crystal & symmetry & method & remark & result \\
\hline
monoclinic Cu1 Pt4 Sb3 & No. 5 & r2SCAN+rVV10 & - & cell volume V 631.7 Å³; number of formula units Z 4 \\
corundum-type Mn2O3 & - & PET-OMat-S (machine-learned potential) & not the ground state & cell volume (hexagonal axes) 324.6 Å³; number of atoms in the cell 30; volume per atom 10.82 Å³ \\
orthorhombic Pt1 Te2 & No. 58 & r2SCAN meta-GGA & - & unit cell volume 156.2 Å³; number of atoms in the cell 6 \\
tetragonal Au3 Na1 Te4 Zr1 & No. 111 & HSE06 hybrid DFT & - & unit-cell volume 276.6 Å³; number of formula units Z 1 \\
yuanjiangite (AuSn) & - & AM05 & - & unit cell volume 89.73 Å³; number of formula units Z 2; volume per atom 22.43 Å³ \\
tetragonal Nb4 Rh1 & No. 87 & SOGGA11 & - & unit cell volume (10 atoms) 169.3 Å³ \\
tetragonal O6 Pb2 Ta1 Ti1 & No. 123 & DFT (PBEsol) & - & unit cell volume 127.1 Å³; number of formula units Z 1; volume per atom 12.71 Å³ \\
Ti2TaNbC4 & P2/m & PET-OMat-S (machine-learned potential) & - & conventional cell volume 86.25 Å³; number of atoms in the cell 8 \\